Computed values

formula; symmetry; system; theory; result
Ru2CuNi; Pmm2; on the lattice of Ru2PtNi; LDA; "density of electronic states g(E) within roughly 0.2 eV on either side of the Fermi level 1.023 states/eV per atom; mean Fermi velocity ⟨vF⟩ 3.205 10⁵ m/s"
K2In2GeO6; C2/m; -; r²SCAN; "energy above the convex hull 65 meV per atom; crystal binding energy relative to isolated atoms 4.32 eV per atom; ρ 4.95 g/cm³"
CaCoTeO5; C2/c, No. 15; -; r²SCAN+U; "me* (15° from [100]) 0.47 mₑ; conduction-band effective mass along b 0.50 mₑ; effective mass of electrons at an angle of 15° to the normal of the ab plane 0.52 mₑ"
Ca2Ir2AlSn3; Cm, No. 8; -; r²SCAN; "average Ca Bader charge 1.39 e; average Ir Bader charge -2.18 e; average Al Bader charge 1.51 e; average Sn Bader charge 0.03 e"
BaS2; Immm, No. 71; -; r²SCAN+rVV10; energy separation between the two highest valence bands 0.50 eV
ThSb; Fm-3m, No. 225; -; r²SCAN+rVV10; "reflectance dip wavelength 690 nm; reflectance at the dip 23 %"
AuSn4SeS2; P2/m; -; r²SCAN; "Au 5d electron count per atom (filled states) 9.6; EF-referenced center of mass of the occupied Au 5d partial DOS -5.14 eV; Sn 5s electron count per atom (filled states) 1.8; EF-referenced center of mass of the occupied Sn 5s partial DOS -6.58 eV; Sn 5p electron count per atom (filled states) 1.9; Se 4p electron count per atom (filled states) 4.5"
KCuAsO4; I-4, No. 82; -; HSE06; calculated E_gap 3.76 eV